Calculated properties

* CoPd9Zn2 [P4/mmm]: DFT-r2SCAN convex hull distance ΔE_hull 41 meV atom⁻¹, cohesive energy 3.92 eV/atom, total DOS at the Fermi energy 0.99 per eV per atom, γ_bare 28.0 mJ/(mol K²), calculated density 11.01 g/cm³
* MoTi2Al [Fm-3m], on the lattice of MoMn2Al: PBEsol+DMFT electronic specific-heat coefficient γ 7.964 mJ/(mol K²)
* CoCd6 [R-3]: PBEsol+DMFT electronic specific-heat coefficient γ 14.686 mJ/(mol K²)
* non-crystalline Ta2O5-Al2O3-GeO2 (27.6 mol% GeO2 and 20.7 mol% Al2O3, balance Ta2O5): r²SCAN+rVV10 (remark: a learned potential made the glass) phonon entropy Sph (T = 300 K) 2.25 k_B per atom, zero-point vibrational energy 76.9 meV atom⁻¹